First-principles data

La2ZnTiO6 in R-3 by r2SCAN → lowest zone-center optical phonon frequency (negative if imaginary) -30.35 1/cm, average ε_∞ 5.177, polarization-averaged long-wavelength refractive index 2.275, n_e − n_o -0.076
triclinic WOCl4 in No. 2 by PET-OMAD-S+D3(BJ) (machine-learned potential) → lowest zone-center optical phonon frequency (negative if imaginary) 39.40 1/cm
monoclinic HfTiRuPtSb2 in No. 9, +1.6% uniaxial strain along [010] by PBEsol → lowest zone-center optical phonon frequency (negative if imaginary) 91.69 1/cm
tetragonal scandium zirconium silicide ScZr2Si in No. 119, on the lattice of ScZr2Al by PBEsol → lowest zone-center optical phonon frequency (negative if imaginary) 121.9 1/cm